[harmonic phonons (r2SCAN, with PBEsol+U's Born charges)] Li₂NiGeO₄ (P2/c): r2SCAN ratio of the top to the bottom of the first phonon gap (1 if gapless) = 1, zero-point energy (r2SCAN) = 71.1 meV atom⁻¹, vibrational entropy S_vib at 298 K (r2SCAN) = 124.8 J/(mol K), r²SCAN-calculated harmonic lattice heat capacity Cv at 298 K = 148.8 J/(mol K), harmonic vibrational heat capacity per unit volume at 298 K calculated with r2SCAN = 3.57 MJ/(m³·K)